DFT results

GdVB4 (space group Pbam); r2SCAN; unit cell volume (24 atoms) 244.1 Å³; volume per atom 10.17 Å³
HgTaO3 (space group C2/m); HSE06; cell volume V 363.2 Å³; number of formula units Z 4
Sm2Fe4Co13 (space group C2/m); r2SCAN; volume of the conventional unit cell (38 atoms) 495.5 Å³
anatase-type SnO2; PBE; volume of the unit cell 170.2 Å³; number of atoms in the cell 12; volume per atom 14.19 Å³
La8As3P4 (space group C2/m); r2SCAN+rVV10; unit cell volume 894.9 Å³; number of formula units Z 2
In4SbAs3 (space group P-43m); PBEsol; unit cell volume 238.3 Å³; number of atoms in the cell 8
In12C2P3N (space group P1); PBEsol; unit cell volume 361.9 Å³; number of formula units Z 1
Nb3In (space group Cmcm); PBEsol; unit cell volume 291.9 Å³; number of formula units Z 4; volume per atom 18.24 Å³
Pt5Ga (space group P63/mcm); r2SCAN; cell volume V 363.6 Å³; number of atoms in the cell 24; volume per atom 15.15 Å³
Ba3Mn9Sb2As6 (space group Imm2); r2SCAN+rVV10; conventional cell volume 936.0 Å³; number of atoms in the cell 40; volume per atom 23.40 Å³
La3Mg2Si3 (space group P63/mcm); r2SCAN+rVV10; unit cell volume (16 atoms) 417.0 Å³
wurtzite GaSb (space group P63mc); AM05; unit-cell volume 116.9 Å³; number of formula units Z 2